First-principles data

r2SCAN+U gives BiMnO$_{5}$P (space group P$\bar{1}$, No. 2) a formation energy of -2.2 eV per atom.